Computed values

Task: estimate the MACE-MPA-0 (machine-learned potential) result for orthorhombic Au$_2$Pd$_2$Ni$_3$La$_2$ (Fmm2).
Answer: cell volume V (36 atoms) 654.8 Å³

Q: What does HSE12s give for WCu7 (Fm-3m)?
A: The volume of the conventional unit cell (32 atoms) is 408.4 Å³.

Q: What does DFT (PBEsol) give for tetragonal NbLaBa$_2$O$_6$ (P4/mmm)?
A: The conventional cell volume (10 atoms) is 163.9 Å³.

Q: What does optB86b-vdW give for tetragonal Al$_2$RhRu (P4/mmm)?
A: The volume of the unit cell is 53.31 Å³, the number of atoms in the cell is 4 and the volume per atom is 13.33 Å³.

Q: What does hybrid DFT (HSE06) give for trigonal caesium tellurite (Cs$_2$TeO$_3$) (P321)?
A: The unit cell volume (12 atoms) is 326.9 Å³.

Q: What does DFT-LDA give for tetragonal Sr$_3$AsClBr$_2$ (P4/mmm)?
A: The volume of the conventional unit cell (7 atoms) is 221.6 Å³.

Task: estimate the DFT (r2SCAN) result for CaYSe2 (Fd-3m).
Answer: cell volume V (Z = 16) 1587 Å³

Q: What does DFT (PBEsol) give for WGeSi (I4mm)?
A: The unit cell volume is 85.00 Å³, the number of formula units Z is 2 and the volume per atom is 14.17 Å³.

Q: What does DFT (r2SCAN) give for TiSb2O5 (Pbcn)?
A: The volume of the conventional unit cell (32 atoms) is 460.5 Å³.

Q: What does hybrid DFT (HSE06) give for tetragonal Fe$_2$PbO$_4$ (I$\bar{4}$)?
A: The unit cell volume is 232.3 Å³ and the number of formula units Z is 2.

Task: estimate the DFT-LDA result for tetragonal PbGeO$_2$ (P4/nmm).
Answer: conventional cell volume (8 atoms) 129.0 Å³

Q: What does DFT (PBEsol) give for rhombohedral ordered PbS$_{0.2}$Se$_{0.8}$ (R$\bar{3}$m)?
A: The unit cell volume (hexagonal axes) is 834.7 Å³ and the number of atoms in the cell is 30.

Task: estimate the DFT (PBEsol) result for Hg4Mg8TeS7Se4 (P3m1).
Answer: cell volume V (24 atoms) 608.6 Å³ and volume per atom 25.36 Å³

Q: What does r2SCAN+rVV10 give for monoclinic SnPaSe$_3$ (P2$_1$/m)?
A: The conventional cell volume (10 atoms) is 327.3 Å³ and the volume per atom is 32.73 Å³.

Task: estimate the PET-OMat-S (machine-learned potential) result for hexagonal GaNiPtSc (P$\bar{6}$m2).
Answer: cell volume V (8 atoms) 129.0 Å³

Task: estimate the PET-OMat-S+D3(BJ) (machine-learned potential) result for AgBr3 (R-3m).
Answer: unit cell volume (hexagonal axes, 12 atoms) 364.4 Å³

Task: estimate the MACE-MPA-0 (machine-learned potential) result for scheelite-type lutetium orthoarsenate.
Answer: cell volume V 276.6 Å³, number of atoms in the cell 24 and volume per atom 11.53 Å³

Task: estimate the DFT (r2SCAN) result for Pt3AsTe5 (P31m).
Answer: unit cell volume 223.8 Å³ and number of formula units Z 1

Task: estimate the r2SCAN+D4 result for rhombohedral ZnCdSe$_2$ (R3m).
Answer: conventional cell volume (hexagonal axes) 305.2 Å³ and number of formula units Z 3

Q: What does MS2 give for β-cadmium tellurite?
A: The conventional cell volume (Z = 16) is 1192 Å³.

Q: What does DFT (r2SCAN) give for Sr2CaSn5 (Cmcm)?
A: The volume of the unit cell (32 atoms) is 976.0 Å³.

Task: estimate the BEEF-vdW result for tetragonal In$_2$GaLa$_3$ (P4/mmm).
Answer: volume of the conventional unit cell (6 atoms) 180.5 Å³ and volume per atom 30.09 Å³

Task: estimate the MACE-MPA-0 (machine-learned potential) result for B2 MgLa (Pm$\bar{3}$m).
Answer: cell volume V (Z = 1) 62.32 Å³

Task: estimate the DFT-LDA result for orthorhombic Pd$_3$Pt (Cmmm).
Answer: unit-cell volume 114.6 Å³ and number of formula units Z 2

Q: What does PBE+D4 give for B4Sb3P (P-43m)?
A: The volume of the unit cell (Z = 1) is 128.5 Å³.

Task: estimate the DFT (r2SCAN) result for Zr4PtZn (Cmmm).
Answer: unit cell volume (Z = 2) 242.8 Å³

Q: What does DFT (PBEsol) give for rhombohedral Gd$_3$ZnO (R$\bar{3}$m)?
A: The unit cell volume (hexagonal axes, Z = 3) is 313.2 Å³.

Task: estimate the PBE+D3(BJ) result for Se3As2S11 (P-1).
Answer: unit cell volume 717.6 Å³ and number of formula units Z 2

Task: estimate the DFT (PBEsol) result for cubic CuCoRhTa (F$\bar{4}$3m).
Answer: conventional cell volume 209.4 Å³ and number of atoms in the cell 16

Q: What does PET-MAD-S 1.6 (machine-learned potential) give for trigonal Zn$_3$SSe$_2$ (P3m1)?
A: The volume of the conventional unit cell (6 atoms) is 129.9 Å³ and the volume per atom is 21.66 Å³.

Task: estimate the r2SCAN+rVV10 result for orthorhombic PdCs$_2$Sb$_2$ (Cmcm).
Answer: conventional cell volume 770.0 Å³ and number of atoms in the cell 20

Q: What does PET-MAD-S 1.6 (machine-learned potential) give for scheelite-type calcium molybdenum oxide (I4$_1$/a)?
A: The unit cell volume is 311.6 Å³ and the number of atoms in the cell is 24.